When tetragonal Cr2CuO4 (No. 141) is calculated with HSE, the unit cell volume is 282.2 Å³, the number of formula units Z is 4 and the volume per atom is 10.08 Å³. We ran GGA-PBEsol on orthorhombic Ru-Co-Ni compound RuCo4Ni (No. 38) and found that its unit cell volume (12 atoms) is 130.4 Å³. When ZnTi2Mo (P4/mmm) is calculated with vdW-DF3-opt2, the volume of the conventional unit cell (4 atoms) is 61.64 Å³. When BaSn3S4 (Pm) is calculated with r²SCAN, the unit cell volume (8 atoms) is 216.6 Å³.